First-principles data

formula, space group, system, functional, remark, result
hexagonal Co₃Si, P6₃/mmc, -, r²SCAN, "metallic, and in good metals electrons carry most of the heat", B/G 2.77; longitudinal sound velocity 6.32 km/s; sound velocity vT (shear mode) 3.12 km/s; mean sound speed 3.50 km/s; Debye temperature 475 K; minimum lattice thermal conductivity 1.4 W/m-K
Li3BP2O8, P-1, -, r²SCAN, -, specific isochoric heat capacity cv at T = 298 K 0.952 J g⁻¹ K⁻¹
rhombohedral La₃Cu₃BiSb₃, R3c, "temperature: 900, bands: hse06, carriers: holes, doping: 19", strained cells' stresses (r2SCAN), -, longitudinal elastic constant cl (input to AMSET) 136 GPa
tetragonal SnTeO₄F₂, P4̄2₁m, no spin, r2SCAN+rVV10, -, V/N 12.3 Å³ per atom
TiW(110) [bcc (110)] on SrTiO₃(110), -, -, r2SCAN+rVV10 with HSE06 band edges, this method failed a lab check: a barrier's change between two metals on one substrate, n-type Schottky barrier 0.0888 eV; p-type Schottky barrier 3.25 eV
orthorhombic Sr₂MgIn, Cmcm, -, r²SCAN, -, elastic constant C11 61.9 GPa; elastic constant C12 11.3 GPa; elastic constant C13 7.2 GPa; elastic constant C22 58.3 GPa; elastic constant C23 19.5 GPa; elastic constant C33 50.1 GPa
tetragonal SrMgHgN₂, I4mm, -, SCAN+rVV10, -, V/N 17.2 Å³ per atom
Hf4RhZn, P4/mmm, -, r²SCAN, -, incompressibility 135 GPa
rhombohedral Ag₂NpI₆, R3, -, HSE, -, calculated VBM–CBM gap 1.58 eV
La2CuGaSe5, Cmc21, self-trapped electron, r2SCAN+rVV10, no self-trapped carrier was found, polaron self-trapping energy 0.00 eV
triclinic Tm₂Cu(SO₄)₂(TeO₃)₂, P1̄, -, r²SCAN, -, "electron DOS mass mde 19 m_0; NC (300 K) 2e+21 cm^-3; ΔE to next CB (same spin) 2.14 eV; m*_DOS,h 17 m_0; Nv at room temperature 1.8e+21 cm^-3; splitting between the top valence band and the next same-spin band 0.33 eV"
triclinic AgBi₃O₂(PO₄)₂, P1, "v_O defect, site 1a at 0.82 0.35 0.01", HSE, further charges may be stable, trap level Et − Ev (2+/0) 1.98 eV; trap depth Ec − Et (2+/0) 1.74 eV
V5Ru3, Cmmm, -, r²SCAN, -, color coordinate L* 82; CIELAB a* 0.00; colour coordinate b* -2; C*ab 2
tetragonal MgLa₂Pt₃Zn₄, P4̄m2, -, SOGGA, -, density of states within about 0.4 eV of the Fermi energy 0.528 states/eV per atom
Co₂FeGa(111)/Cd(0001) interface, -, -, r2SCAN+rVV10, -, interface separation energy 2.55 J/m²; d_min (film–substrate) 2.61 Å; contact potential difference 0.330 eV
rhombohedral Ga₇S₁₀, R32, at 300 K, r²SCAN, -, frequency at which the normalised accumulated lattice thermal conductivity reaches 50% 32 1/cm; frequency at which the normalised accumulated lattice thermal conductivity reaches 90% 64 1/cm
β-sodium gallate, -, "v_Ga defect, in the growth that favours it most", r2SCAN with HSE06 band edges, further charges may be stable, E_form at the VBM (q = +3) 2.45 eV; E_form at the VBM (q = +2) 2.50 eV; E_form at the VBM (q = +1) 2.92 eV; E_form at the VBM (q = 0) 5.02 eV; E_form at the VBM (q = -1) 8.17 eV; E_form at the VBM (q = -2) 11.20 eV
Ge2SiAs3, C2/m, -, r2SCAN+rVV10, -, calculated smallest valence-to-conduction band separation at the same k-point 1.12 eV
orthorhombic Y₂FeNiAl₄, Amm2, -, r²SCAN, -, shear modulus of elasticity 53.6 GPa; elastic modulus (E) 134 GPa; Poisson ratio 0.25; D_calc 4.59 g/cm^3; B 88.6 GPa; universal anisotropic index 0.60
V2Tl, I4/mmm, -, DFT-LDA, -, density of states within about 0.2 eV of the Fermi energy 0.721 states/eV per atom; ⟨vF⟩ 3.416 10⁵ m/s
zincblende gallium nitride, -, electrons, r2SCAN+SOC, -, (S²σ/τ)_max at room temperature 1.7 ×10¹⁰ W/(m K² s); (S²σ/τ)_max at T = 600 K 4.6 ×10¹⁰ W/(m K² s); (S²σ/τ)_max at T = 900 K 8.3 ×10¹⁰ W/(m K² s)
monoclinic MgCd₂ZnSb₄, P2₁, -, HSE, -, calculated smallest valence-to-conduction band separation at the same k-point 0.83 eV
rhombohedral Ac₆TcO₁₂, R3̄, -, r²SCAN, -, Nv at room temperature 1.1e+20 cm^-3; splitting between the top valence band and the next same-spin band 1.18 eV; absolute energy difference between the majority- and minority-spin VBMs 1.28 eV
CuRhSiS4, Imma, at 300 K, r²SCAN, -, median phonon mean free path for heat conduction 150 nm; median speed of heat-carrying phonons 3.5 km/s; κ-weighted median phonon relaxation time 39 ps
orthorhombic Fe₃Ni₄, Immm, -, r²SCAN, -, elastic constant C11 334 GPa; elastic constant C12 167 GPa; elastic constant C13 83.4 GPa; elastic constant C22 290 GPa; elastic constant C23 172 GPa; elastic constant C33 296 GPa
LiCaMgSiN3, C2/m, -, r²SCAN, -, phonon cutoff frequency 990 1/cm; highest Γ-point LO phonon wavenumber 983 1/cm
hexagonal Mg₃Ir₃CuGa₂, P6̄2m, -, r²SCAN, -, DOS at the Fermi level (SOC included) 0.28 per eV per atom
BaLaSb2S6, P21/c, -, r2SCAN+rVV10, -, absolute value of the nuclear quadrupole coupling constant of lanthanum 33.9 MHz; highest nuclear quadrupole resonance frequency of lanthanum 6.82 MHz
cubic tribarium tungstate (Ba₃WO₆), Fm3̄m, at 10 GPa, GGA-PBEsol, -, directional harmonic mean hole mass ⟨1/mh*⟩⁻¹ 0.674 m_0
monoclinic C₁₅H₁₂N₂O₃, P2₁, -, r2SCAN+rVV10, -, elastic constant C44 5.8 GPa; elastic constant C55 5.5 GPa; elastic constant C66 6.6 GPa; elastic constant C15 1.4 GPa; elastic constant C25 -0.2 GPa; elastic constant C35 -0.9 GPa
orthorhombic Si₂Ge₃C, Imm2, -, GFN1-xTB (tight binding), -, V/N 19.5 Å³ per atom
monoclinic MgMnSi₂O₆(001) slab, C2/c, "top layer O, then O and SiO", r2SCAN+U, -, Δz of surface O (positive away from the slab center) -0.42 Å